r²SCAN+rVV10 run on C₁₃H₁₆O (Cc, No. 9) finished: H–O nearest-neighbor distance = 0.98 Å, C–H nearest-neighbor distance = 1.08 Å, NN C–C separation = 1.33 Å
r²SCAN + SOC run on Cs2UO4 (I4/mmm), electrons (remark: The undoped crystal's own electrons and holes change the coefficient by 10 μV/K or more up to 10¹⁸ per cm³ at 900 K, and the second set's often at heavier doping and lower temperature too. Those values hang on the gap, and on giving electrons and holes the same relaxation time. r2SCAN usually makes a gap too narrow. HSE06 gives these bands a gap of 3.00 eV; The electrons are so heavy that they may hop rather than move in bands, which the calculation assumes) finished: Seebeck coefficient at 300 K and a carrier concentration of 1e+18 cm⁻³ = -729 μV K⁻¹, Seebeck coefficient at 300 K and a carrier concentration of 1e+19 cm⁻³ = -531 μV K⁻¹, Seebeck coefficient at 300 K and a carrier concentration of 1e+20 cm⁻³ = -334 μV K⁻¹, Seebeck coefficient at 300 K and a carrier concentration of 1e+21 cm⁻³ = -151 μV K⁻¹